Simulation summary

| Formula | Space group | Method | Result |
|---|---|---|---|
| Bi2CuY | P4/nmm | r2SCAN+rVV10 | interband part of Im ε(ω) at a photon energy of 3 eV 17; interband part of Im ε(ω) at a photon energy of 5 eV 7.4 |
| Ga5MgPd2 | Immm | DFT (r2SCAN) | interband part of Im ε(ω) at a photon energy of 3 eV 13; interband part of Im ε(ω) at a photon energy of 5 eV 7.1 |
| Sr2Ni2Zn15 | R-3m | DFT (r2SCAN) | interband part of Im ε(ω) at a photon energy of 3 eV 11; interband part of Im ε(ω) at a photon energy of 5 eV 5.0 |
| TiPd3Be2 | P4/mmm | DFT (r2SCAN) | interband part of Im ε(ω) at a photon energy of 0.5 eV 45; interband part of Im ε(ω) at a photon energy of 0.75 eV 35; interband part of Im ε(ω) at a photon energy of 1 eV 37; interband part of Im ε(ω) at a photon energy of 1.25 eV 33; interband part of Im ε(ω) at a photon energy of 1.5 eV 29; interband part of Im ε(ω) at a photon energy of 2 eV 18 |
| Sc3PdPt2In3 | P-62m | DFT (r2SCAN) | interband part of Im ε(ω) at a photon energy of 3 eV 13; interband part of Im ε(ω) at a photon energy of 5 eV 8.7 |
| Mg2ScSr | P4/mmm | DFT (r2SCAN) | interband part of Im ε(ω) at a photon energy of 0.5 eV 57; interband part of Im ε(ω) at a photon energy of 0.75 eV 35; interband part of Im ε(ω) at a photon energy of 1 eV 22; interband part of Im ε(ω) at a photon energy of 1.25 eV 17; interband part of Im ε(ω) at a photon energy of 1.5 eV 13; interband part of Im ε(ω) at a photon energy of 2 eV 11 |
| Ni3PtSe8 | R-3m | r2SCAN+rVV10 | interband part of Im ε(ω) at a photon energy of 0.5 eV 8.8; interband part of Im ε(ω) at a photon energy of 0.75 eV 13; interband part of Im ε(ω) at a photon energy of 1 eV 25; interband part of Im ε(ω) at a photon energy of 1.25 eV 23; interband part of Im ε(ω) at a photon energy of 1.5 eV 20; interband part of Im ε(ω) at a photon energy of 2 eV 21 |
| Ti3Ta2Nb7 | Immm | DFT (r2SCAN) | interband part of Im ε(ω) at a photon energy of 3 eV 17; interband part of Im ε(ω) at a photon energy of 5 eV 16 |
| Au6BaSi | R-3m | DFT (r2SCAN) | interband part of Im ε(ω) at a photon energy of 0.5 eV 28; interband part of Im ε(ω) at a photon energy of 0.75 eV 29; interband part of Im ε(ω) at a photon energy of 1 eV 21; interband part of Im ε(ω) at a photon energy of 1.25 eV 22; interband part of Im ε(ω) at a photon energy of 1.5 eV 18; interband part of Im ε(ω) at a photon energy of 2 eV 24 |
| wurtzite mercury telluride | - | r2SCAN+rVV10 | interband part of Im ε(ω) at a photon energy of 0.5 eV 3.7; interband part of Im ε(ω) at a photon energy of 0.75 eV 3.6; interband part of Im ε(ω) at a photon energy of 1 eV 3.5; interband part of Im ε(ω) at a photon energy of 1.25 eV 3.6; interband part of Im ε(ω) at a photon energy of 1.5 eV 3.9; interband part of Im ε(ω) at a photon energy of 2 eV 6.9 |
| AgCd3Ga2Y3 | P-62m | DFT (r2SCAN) | interband part of Im ε(ω) at a photon energy of 3 eV 12; interband part of Im ε(ω) at a photon energy of 5 eV 7.2 |
| GaPt2 | Pnma | DFT (r2SCAN) | interband part of Im ε(ω) at a photon energy of 3 eV 13; interband part of Im ε(ω) at a photon energy of 5 eV 7.6 |
| Heusler GaHfNi2 | - | DFT (r2SCAN) | interband part of Im ε(ω) at a photon energy of 0.5 eV 39; interband part of Im ε(ω) at a photon energy of 0.75 eV 36; interband part of Im ε(ω) at a photon energy of 1 eV 36; interband part of Im ε(ω) at a photon energy of 1.25 eV 17; interband part of Im ε(ω) at a photon energy of 1.5 eV 13; interband part of Im ε(ω) at a photon energy of 2 eV 18 |
| Al9Co2La | I41/amd | DFT (r2SCAN) | interband part of Im ε(ω) at a photon energy of 3 eV 19; interband part of Im ε(ω) at a photon energy of 5 eV 9.1 |
| Cs4NaU3O12 | Im-3m | DFT (r2SCAN) | interband part of Im ε(ω) at a photon energy of 0.5 eV 6.6; interband part of Im ε(ω) at a photon energy of 0.75 eV 1.3; interband part of Im ε(ω) at a photon energy of 1 eV 0.78; interband part of Im ε(ω) at a photon energy of 1.25 eV 0.40; interband part of Im ε(ω) at a photon energy of 1.5 eV 0.19; interband part of Im ε(ω) at a photon energy of 2 eV 0.06 |
| MgRhTiZn | F-43m | DFT (r2SCAN) | interband part of Im ε(ω) at a photon energy of 3 eV 12; interband part of Im ε(ω) at a photon energy of 5 eV 6.2 |
| Cu3Mg4 | P6/mmm | DFT (r2SCAN) | interband part of Im ε(ω) at a photon energy of 0.5 eV 47; interband part of Im ε(ω) at a photon energy of 0.75 eV 88; interband part of Im ε(ω) at a photon energy of 1 eV 85; interband part of Im ε(ω) at a photon energy of 1.25 eV 47; interband part of Im ε(ω) at a photon energy of 1.5 eV 31; interband part of Im ε(ω) at a photon energy of 2 eV 10 |
| Al3SiY2 | Pmm2 | DFT (r2SCAN) | interband part of Im ε(ω) at a photon energy of 3 eV 14; interband part of Im ε(ω) at a photon energy of 5 eV 7.8 |
| GaTi2Zn3 | Pmm2 | DFT (r2SCAN) | interband part of Im ε(ω) at a photon energy of 3 eV 11; interband part of Im ε(ω) at a photon energy of 5 eV 22 |
| Al11RuSr | C2/m | DFT (r2SCAN) | interband part of Im ε(ω) at a photon energy of 3 eV 18; interband part of Im ε(ω) at a photon energy of 5 eV 5.4 |
| SrPd5Ag7 | Imm2 | DFT (r2SCAN) | interband part of Im ε(ω) at a photon energy of 3 eV 9.5; interband part of Im ε(ω) at a photon energy of 5 eV 4.1 |
| Ba2Sr3Al5Sn | P-6m2 | DFT (r2SCAN) | interband part of Im ε(ω) at a photon energy of 0.5 eV 13; interband part of Im ε(ω) at a photon energy of 0.75 eV 18; interband part of Im ε(ω) at a photon energy of 1 eV 24; interband part of Im ε(ω) at a photon energy of 1.25 eV 21; interband part of Im ε(ω) at a photon energy of 1.5 eV 24; interband part of Im ε(ω) at a photon energy of 2 eV 20 |
| AlNiScZn | F-43m | DFT (r2SCAN) | interband part of Im ε(ω) at a photon energy of 3 eV 14; interband part of Im ε(ω) at a photon energy of 5 eV 11 |
| GePt6SiSr2 | C2/m | DFT (r2SCAN) | interband part of Im ε(ω) at a photon energy of 0.5 eV 44; interband part of Im ε(ω) at a photon energy of 0.75 eV 42; interband part of Im ε(ω) at a photon energy of 1 eV 31; interband part of Im ε(ω) at a photon energy of 1.25 eV 22; interband part of Im ε(ω) at a photon energy of 1.5 eV 20; interband part of Im ε(ω) at a photon energy of 2 eV 20 |